First-principles data

Task: estimate the r2SCAN+rVV10 result for Sn2InBr5 in I4/mcm.
Answer: total magnetization per formula unit 0.00 Bohr magnetons

Q: What does DFT-r2SCAN give for GdRuB2 in Pnma?
A: The magnetic moment is 6.62 μB per formula unit.

Q: What does DFT-r2SCAN give for NaCs3Se2 in Cmcm?
A: The total magnetic moment per formula unit is 0.00 μB.

Q: What does optB86b-vdW give for Cr5Si3 in I4/mcm?
A: The total spin moment is 0.00 μB/formula unit.

Q: What does DFT-r2SCAN give for AgVF7 in Imma?
A: The magnetic moment is 0.00 μB per formula unit.

Q: What does DFT-r2SCAN give for HfNa2F6 in C2/c?
A: The magnetic moment is 0.00 μB/formula unit.

Task: estimate the r2SCAN+rVV10 result for CuLiO2 in P21/c.
Answer: net magnetic moment 0.00 μB/formula unit

Task: estimate the DFT-r2SCAN result for Eu2YBe2Si4 in P-3m1.
Answer: net magnetic moment 14.43 μB per formula unit